Computed values

With r²SCAN+rVV10, we obtain for trigonal TlScSnCl6 (thallium scandium tin chloride) (P312) an occupation n_5p per Sn atom of 1.3, an occupation n_3p per Cl atom of 5.4 and a DOS-weighted average of E − E_VBM over occupied Cl 3p states of -2.58 eV.
Calculations on ScVB2O6 (R-3) with HSE06 (remark: doubtful) yield a mh* (harmonic average over directions) of 3.412 mₑ.
Calculations on Ti2PSe (R3m) with r²SCAN yield an imaginary part of the interband dielectric function at 3 eV of 10 and an imaginary part of the interband dielectric function at 5 eV of 7.3.
With r²SCAN, we obtain for Pd15PtZn4 (P4/mmm) a real part of the dielectric constant at a wavelength of 633 nm of -12 and an optical dielectric constant (imaginary part, 633 nm) of 17.
With r²SCAN+U, we obtain for orthorhombic FrNiCoF6 (francium nickel cobalt fluoride) (Imma) an average QTAIM atomic volume of Fr of 39.7 Å³, an average QTAIM atomic volume of Ni of 8.6 Å³, an average QTAIM atomic volume of Co of 7.2 Å³ and an average QTAIM atomic volume of F of 13.7 Å³.
With r²SCAN, we obtain for orthorhombic Li2Zn4O5 (lithium zinc oxide) (Pnnm) a formation enthalpy of -1.7 eV atom⁻¹.
Calculations on a P_Se center in monoclinic GaSe (gallium monoselenide) (C2/m) (atomic position 4i: 0.34, 0, 0.32) with r²SCAN+rVV10 with HSE06 band edges yield an acceptor level (0/-) above Ev of 0.48 eV and an acceptor level (0/-) below Ec of 1.68 eV.
With r²SCAN+rVV10, we obtain for P42/mnm V8N(100) on Fm-3m Au(100) a work of separation of 4.48 J/m², a d_min (film–substrate) of 2.67 Å and a contact potential difference Φ(V8N) − Φ(Au) of -1.14 eV.